Simulation summary

cubic Mg2Sn(111)/rhombohedral Sb2Te3(0001) stack by r2SCAN+rVV10 → ideal work of separation (W_sep) 0.47 J m⁻², closest atomic contact across the interface 2.96 Å
cubic GaSb(110)/rhombohedral Ba3W2O9(01-12) stack by r2SCAN+rVV10 → ideal work of separation (W_sep) 0.491 J m⁻², closest atomic contact across the interface 2.05 Å, interfacial dipole 1.25 eV
cubic CaS(100)/cubic C(100) stack, fit 2 by r2SCAN+rVV10 → ideal work of separation (W_sep) 0.868 J m⁻², closest atomic contact across the interface 1.84 Å
hexagonal WSe2(0001)/hexagonal GaN(11-20) stack, fit 3 by r2SCAN+rVV10 → ideal work of separation (W_sep) 0.370 J m⁻², closest atomic contact across the interface 3.16 Å, interfacial dipole -0.299 eV
hexagonal MoS2(0001)/α-SnWO4(010) stack by r2SCAN+rVV10 → ideal work of separation (W_sep) 0.21 J m⁻², closest atomic contact across the interface 3.41 Å, interfacial dipole 0.11 eV
R-3m GeSb2Te4(0001) on P21/m ZrSe3(001) by r2SCAN+rVV10 → ideal work of separation (W_sep) 0.30 J m⁻², closest atomic contact across the interface 3.81 Å, interfacial dipole -0.12 eV
R-3m MoB2(01-12) on Fm-3m HfO2(111) by r2SCAN+rVV10 (remark: this method failed a lab check: work of separation) → ideal work of separation (W_sep) 1.88 J m⁻²
cubic RbBr(100)/orthorhombic Na3AgO2(001) stack by r2SCAN+rVV10 → ideal work of separation (W_sep) 0.382 J m⁻², closest atomic contact across the interface 2.72 Å, interfacial dipole 0.716 eV
NaTaO3(120) covered by Sn(100) by r2SCAN+rVV10 (remark: this method failed a lab check: a work of adhesion's change between two substrates) → separation work 0.40 J m⁻², work of adhesion (lesser of the work of separation and twice the metal surface energy) 0.40 J m⁻², angle of contact 109 °
hexagonal Mg(0001)/cubic BaMoO3(111) stack by r2SCAN+rVV10 → ideal work of separation (W_sep) 1.58 J m⁻², closest atomic contact across the interface 2.24 Å, ΔΦ (Mg relative to BaMoO3) -0.134 eV
cubic ScPt(110)/trigonal La2O3(0001) stack, fit 2 by r2SCAN+rVV10 (remark: this method failed a lab check: work of separation) → ideal work of separation (W_sep) 1.75 J m⁻²
bcc Ta(110)/cubic V3Sb(110) stack, fit 2 by r2SCAN+rVV10 → ideal work of separation (W_sep) 4.89 J m⁻², closest atomic contact across the interface 2.33 Å, ΔΦ (Ta relative to V3Sb) 1.20 eV
orthorhombic LaInO3(001)/pyrite-type PtAs2(110) stack by r2SCAN+rVV10 → ideal work of separation (W_sep) 1.40 J m⁻², closest atomic contact across the interface 2.13 Å, interfacial dipole -0.74 eV
I4/mmm TaNi2(001) on P42/mnm IrO2(110) by r2SCAN+rVV10 → ideal work of separation (W_sep) 4.01 J m⁻², closest atomic contact across the interface 2.00 Å, ΔΦ (TaNi2 relative to IrO2) -0.81 eV
bcc V(110)/rhombohedral LiPb(01-12) stack by r2SCAN+rVV10 → ideal work of separation (W_sep) 2.35 J m⁻², closest atomic contact across the interface 2.83 Å, ΔΦ (V relative to LiPb) 0.972 eV
rhombohedral BaTiO3(11-20)/tetragonal BaSrTi2O6(100) [perovskite (110)] stack by r2SCAN+rVV10 → ideal work of separation (W_sep) 2.89 J m⁻², closest atomic contact across the interface 1.93 Å
cubic CdS(110)/cubic CoCr2O4(110) stack by r2SCAN+rVV10 → ideal work of separation (W_sep) 1.43 J m⁻², closest atomic contact across the interface 2.25 Å, interfacial dipole -0.28 eV
trigonal TiS2(0001)/monoclinic NiPS3(001) stack by r2SCAN+rVV10 → ideal work of separation (W_sep) 0.344 J m⁻², closest atomic contact across the interface 3.64 Å, interfacial dipole 0.285 eV
oP10-CrB4(101)/rhombohedral KLaO2(10-14) stack by r2SCAN+rVV10 (remark: this method failed a lab check: work of separation) → ideal work of separation (W_sep) 1.12 J m⁻²
V-terminated SrVO3(001) covered by Cu3Au(111) by r2SCAN+rVV10 → separation work 1.13 J m⁻², work of adhesion (lesser of the work of separation and twice the metal surface energy) 1.13 J m⁻², angle of contact 108 °, interfacial separation 2.24 Å
hexagonal Sc5Si3(10-10)/hexagonal Cr2AlC(0001) stack by r2SCAN+rVV10 → ideal work of separation (W_sep) 4.24 J m⁻², closest atomic contact across the interface 2.29 Å, ΔΦ (Sc5Si3 relative to Cr2AlC) -0.0917 eV
rhombohedral Ti8C5(0001)/hexagonal Ta4AlC3(0001) stack by r2SCAN+rVV10 → ideal work of separation (W_sep) 5.80 J m⁻², closest atomic contact across the interface 2.20 Å, ΔΦ (Ti8C5 relative to Ta4AlC3) -0.18 eV
cubic NaBr(100)/tetragonal InPS4(100) stack by r2SCAN+rVV10 → ideal work of separation (W_sep) 0.129 J m⁻², closest atomic contact across the interface 3.11 Å, interfacial dipole 0.0242 eV
orthorhombic Ir3Si4(100)/trigonal Te(10-10) stack by r2SCAN+rVV10 (remark: this method failed a lab check: work of separation) → ideal work of separation (W_sep) 1.72 J m⁻²
N-terminated tungsten carbide-structured TaN(0001) covered by Na(110) by r2SCAN+rVV10 → separation work 2.25 J m⁻², work of adhesion (lesser of the work of separation and twice the metal surface energy) 0.53 J m⁻², angle of contact 0 °, interfacial separation 1.65 Å
baddeleyite-structured ZrO2(001) covered by Os(0001) by r2SCAN+rVV10 (remark: this method failed a lab check: a work of adhesion's change between two substrates) → separation work 1.54 J m⁻², work of adhesion (lesser of the work of separation and twice the metal surface energy) 1.54 J m⁻², angle of contact 125 °
L12 HfIr3(110)/pyrochlore La2Zr2O7(110) stack by r2SCAN+rVV10 (remark: this method failed a lab check: work of separation) → ideal work of separation (W_sep) 1.57 J m⁻²
MgTiO3(0001) covered by Rh(001) by r2SCAN+rVV10 (remark: this method failed a lab check: a work of adhesion's change between two substrates) → separation work 1.09 J m⁻², work of adhesion (lesser of the work of separation and twice the metal surface energy) 1.09 J m⁻², angle of contact 130 °
Fm-3m YSb(100) on P-4m2 InGaSb2(001) [zincblende (100)] by r2SCAN+rVV10 (remark: this method failed a lab check: work of separation) → ideal work of separation (W_sep) 1.09 J m⁻²
fcc Pt(111)/fcc Ni(111) stack by r2SCAN+rVV10 → ideal work of separation (W_sep) 4.41 J m⁻², closest atomic contact across the interface 2.39 Å, ΔΦ (Pt relative to Ni) 0.812 eV
cubic TaN(100)/tetragonal Ga2AsP(100) [zincblende (110)] stack by r2SCAN+rVV10 (remark: this method failed a lab check: work of separation) → ideal work of separation (W_sep) 1.49 J m⁻²
rock-salt LiF(100)/tetragonal SrHCl(001) stack by r2SCAN+rVV10 → ideal work of separation (W_sep) 0.223 J m⁻², closest atomic contact across the interface 2.73 Å, interfacial dipole -0.0322 eV